- rhombohedral Cr2Se3 (R-3), (0001) surface, ending in half a plane of Cr over 3 Se: DFT-r2SCAN shift of the outer Cr atoms toward the vacuum, relative to the slab midplane -0.32 Å
- R3m RbIO3(11-20) on P-3m1 ZrS2(0001): r2SCAN+rVV10 work of separation per unit area 0.23 J/m^2, minimum interfacial distance 2.98 Å, interface dipole 0.01 eV
- copper(II) phosphate (Cu₃(PO₄)₂) (P1̄): r2SCAN+U (remark: without scattering by spins) lattice thermal conductivity along the a axis at room temperature from the Boltzmann transport equation with r2SCAN+U 6.18 W/m-K, b-axis lattice thermal conductivity κl at room temperature from Boltzmann transport theory at the r²SCAN+U level 3.78 W/m-K, κL along c at room temperature (r2SCAN+U, phonon BTE) 5.73 W/m-K, maximum directional κL at room temperature from the r2SCAN+U phonon Boltzmann transport equation 6.97 W/m-K, average κL at room temperature without isotope scattering (r2SCAN+U, phonon BTE) 5.19 W/m-K
- NbMo₄Pt₂Rh (P4̄m2): DFT-HSE06 electronic density of states near the Fermi level (within about 0.2 eV) 0.342 states/eV per atom
- CsNaZnS₂ (C2/c), uniaxial [100] strain of -1.5%: DFT-HSE06 electron band mass 0.27 m_e
- Sc₅CoPt₂In₂ (P4/mbm): DFT-r2SCAN Sc 3d PDOS at EF (states/eV/Sc atom) 0.67, Co 3d PDOS at EF (states/eV/Co atom) 0.46, Pt 5d PDOS at EF (states/eV/Pt atom) 0.092, In 5s PDOS at EF (states/eV/In atom) 0.052, In 5p PDOS at EF (states/eV/In atom) 0.36
- interface between a-BYO₃ and 4H-SiC: r2SCAN with hybrid band edges (remark: a learned potential made the glass; this method failed a lab check: barrier for electrons) CBO (insulator relative to the semiconductor) 1.45 eV
- HoIr₃B₂ (P6/mmm): DFT-r2SCAN real part of the dielectric constant at a wavelength of 633 nm 8.8, ε″(633 nm) 17